Computed values

CdMg₂O₄Zn (#12)
functional: PBEsol
lowest optical phonon at the zone centre (negative if imaginary): 115.0 cm⁻¹
onset of strong absorption (10 per μm): 3.216 eV
reflectance at 589 nm: 14.84 %
refractive index at 589 nm: 2.253
extinction coefficient at 589 nm: 0.002
refractive index at 193 nm: 2.047

GeHf₂ (#140), +3% [001]/[110] shear strain
functional: r2SCAN
lowest optical phonon at the zone centre (negative if imaginary): 92.32 cm⁻¹

Zn2Hg4Se5Te (P3m1), +3% biaxial strain in the (10-10) plane
functional: Stillinger-Weber (force field)
lowest optical phonon at the zone centre (negative if imaginary): 22.72 cm⁻¹

Ag₃AuSeTe (#146), ε_biax = -0.8% in the (0001) plane
functional: PBEsol
lowest optical phonon at the zone centre (negative if imaginary): 52.00 cm⁻¹

F₄Ta (#139), under biaxial strain of -3% in the (001) plane, other dimensions fixed
functional: HSE06+D3(BJ)
lowest optical phonon at the zone centre (negative if imaginary): 103.8 cm⁻¹

Cd₂Co₄InMn (#47), in the unit cell of MnCo₄Al₂In
functional: PBEsol
lowest optical phonon at the zone centre (negative if imaginary): 56.24 cm⁻¹

LiTe₂V (#194), ε_biax = -1% in the (0001) plane
functional: PET-OMAD-S (machine-learned potential)
lowest optical phonon at the zone centre (negative if imaginary): 35.88 cm⁻¹

AuGa₃Sc₂ (#156)
functional: HSE06
lowest optical phonon at the zone centre (negative if imaginary): 97.20 cm⁻¹

GaNb (#63), under biaxial strain of -1.5% in the (010) plane, other dimensions fixed
functional: HSEsol
lowest optical phonon at the zone centre (negative if imaginary): 97.55 cm⁻¹

AlCo₃W₂ (#65), ε_biax = -3.6% in the (001) plane
functional: HSE06
lowest optical phonon at the zone centre (negative if imaginary): 49.72 cm⁻¹

RbMgH2F (P4/mmm)
functional: SOGGA11
lowest optical phonon at the zone centre (negative if imaginary): 109.2 cm⁻¹
mean electronic relative permittivity: 2.917
long-wavelength refractive index (mean over directions): 1.708
birefringence (extraordinary less ordinary index): -0.131

CSbTi₂ (#194)
functional: SevenNet-0 (machine-learned potential)
lowest optical phonon at the zone centre (negative if imaginary): 63.00 cm⁻¹

Ta4CO (C2/m)
functional: r2SCAN
lowest optical phonon at the zone centre (negative if imaginary): 16.82 cm⁻¹

F₄La₂S₂Sr (#139), ε_biax = +0.5% in the (001) plane
functional: HSE06
lowest optical phonon at the zone centre (negative if imaginary): 71.81 cm⁻¹

CoMo₃ (#223), in the unit cell of Mo₃Al
functional: EAM (force field)
lowest optical phonon at the zone centre (negative if imaginary): 132.1 cm⁻¹

InO₃Y (#62), ε_biax = +0.8% in the (010) plane
functional: r2SCAN
lowest optical phonon at the zone centre (negative if imaginary): 16.29 cm⁻¹
mean electronic relative permittivity: 4.240
long-wavelength refractive index (mean over directions): 2.059

CsIrSe2 (P63/mmc), on the lattice of CsIrS2
functional: SOGGA11
lowest optical phonon at the zone centre (negative if imaginary): 39.86 cm⁻¹

ordered MgAs₀.₅P₃.₅ (#1), ε_biax = +2% in the (001) plane
functional: PET-MAD-S 1.6 (machine-learned potential)
lowest optical phonon at the zone centre (negative if imaginary): 99.43 cm⁻¹

InPtRh₂ (#123)
functional: PET-OMat-S (machine-learned potential)
lowest optical phonon at the zone centre (negative if imaginary): 100.1 cm⁻¹

BaBiCdK₂Sb (#24)
functional: SevenNet-l3i5 (machine-learned potential)
lowest optical phonon at the zone centre (negative if imaginary): 13.45 cm⁻¹

CrF₆Zn (#148), under uniaxial strain of -2.4% in the [0001] direction
functional: MACE-MPA-0 (machine-learned potential)
lowest optical phonon at the zone centre (negative if imaginary): 95.56 cm⁻¹

PSc₂Se (#194)
functional: PBEsol
lowest optical phonon at the zone centre (negative if imaginary): 106.5 cm⁻¹
resistivity from phonons at 300 K (in the basal plane): 14.47 μΩ cm
resistivity from phonons at 300 K (along c): 109.1 μΩ cm
electron-phonon coupling constant λ: 0.223
electrons' mean free path at 300 K: 8.537 nm

Cu₃In (#139), in the unit cell of Cu₃Al
functional: PBEsol
lowest optical phonon at the zone centre (negative if imaginary): 132.4 cm⁻¹

BaHMgP (#186), ε_biax = -1% in the (0001) plane
functional: r2SCAN
lowest optical phonon at the zone centre (negative if imaginary): 67.97 cm⁻¹
mean electronic relative permittivity: 6.095
long-wavelength refractive index (mean over directions): 2.469

CrSi (#198)
functional: HSE06
lowest optical phonon at the zone centre (negative if imaginary): -124.8 cm⁻¹

AlGa₅N₂Sb₄ (#156)
functional: PET-OMat-S (machine-learned potential)
lowest optical phonon at the zone centre (negative if imaginary): -47.08 cm⁻¹

AuCaLi (#44), P = 3 GPa
functional: HSE06
lowest optical phonon at the zone centre (negative if imaginary): 57.29 cm⁻¹

Ta4V2FeCo (P4/mmm)
functional: SevenNet-0 (machine-learned potential)
lowest optical phonon at the zone centre (negative if imaginary): 25.18 cm⁻¹

Au₄Ca₅Tl (#123)
functional: SevenNet-0 (machine-learned potential)
lowest optical phonon at the zone centre (negative if imaginary): 24.39 cm⁻¹

Ba₃O₉Y₄ (#148)
functional: PBEsol
lowest optical phonon at the zone centre (negative if imaginary): -144.2 cm⁻¹
mean electronic relative permittivity: 4.293
long-wavelength refractive index (mean over directions): 2.072
birefringence (extraordinary less ordinary index): 0.035

Bi₂CsRbS₄ (#5), +3.6% [100]/[010] shear strain
functional: PET-OMat-S (machine-learned potential)
lowest optical phonon at the zone centre (negative if imaginary): 34.46 cm⁻¹

S₃Se₂TeZn₆ (#160)
functional: PBEsol
lowest optical phonon at the zone centre (negative if imaginary): 30.60 cm⁻¹
mean lattice thermal conductivity at 300 K: 9.681 W/(m K)
lattice thermal conductivity across the c axis at 300 K: 11.14 W/(m K)
lattice thermal conductivity along the c axis at 300 K: 6.766 W/(m K)
mean lattice thermal conductivity at 300 K with a single isotope of each element: 10.04 W/(m K)